DFT results

CsEuFeO3 (#63); HSE06; maximum absolute local magnetic moment on Eu (atomic-sphere integration) 6.46 μ_B; maximum absolute local magnetic moment on Fe (atomic-sphere integration) 3.58 μ_B; maximum absolute local magnetic moment on O (atomic-sphere integration) 0.23 μ_B
BaCo2O8V2 (#142); HSE06; maximum absolute local magnetic moment on Co (atomic-sphere integration) 2.61 μ_B
CeO12Sr3Ti4 (#6); HSE06; maximum absolute local magnetic moment on Ce (atomic-sphere integration) 0.95 μ_B; maximum absolute local magnetic moment on Ti (atomic-sphere integration) 0.18 μ_B
CNa3NiO7P (#11); HSE06; maximum absolute local magnetic moment on Ni (atomic-sphere integration) 1.73 μ_B
F11Fe10O9 (#6); HSE06; maximum absolute local magnetic moment on Fe (atomic-sphere integration) 3.95 μ_B; maximum absolute local magnetic moment on O (atomic-sphere integration) 0.33 μ_B
Br4MnNa (#15); HSE06; maximum absolute local magnetic moment on Mn (atomic-sphere integration) 3.98 μ_B
Cs5F2O4Ru (#38); HSE06; maximum absolute local magnetic moment on Ru (atomic-sphere integration) 0.47 μ_B
KLi2TiCl6 (P-1); HSE06; maximum absolute local magnetic moment on Ti (atomic-sphere integration) 0.83 μ_B
MnO6Y2Zn (#14); HSE06; maximum absolute local magnetic moment on Mn (atomic-sphere integration) 2.63 μ_B
CsTl2IrBr8 (P2/m); HSE06; maximum absolute local magnetic moment on Ir (atomic-sphere integration) 0.45 μ_B
CoCuSe4 (#14); HSE06; maximum absolute local magnetic moment on Co (atomic-sphere integration) 1.02 μ_B; maximum absolute local magnetic moment on Cu (atomic-sphere integration) 0.12 μ_B; maximum absolute local magnetic moment on Se (atomic-sphere integration) 0.12 μ_B
ScTe2Y (#44); HSE06; maximum absolute local magnetic moment on Sc (atomic-sphere integration) 0.55 μ_B; maximum absolute local magnetic moment on Y (atomic-sphere integration) 0.31 μ_B
BaF6FeLi (#149); HSE06; maximum absolute local magnetic moment on Fe (atomic-sphere integration) 4.12 μ_B
O15SrV10 (#64); HSE06; maximum absolute local magnetic moment on V (atomic-sphere integration) 1.77 μ_B
F4V (#12); HSE06; maximum absolute local magnetic moment on V (atomic-sphere integration) 0.76 μ_B
BH2KMnO9P2 (#14); HSE06; maximum absolute local magnetic moment on Mn (atomic-sphere integration) 4.25 μ_B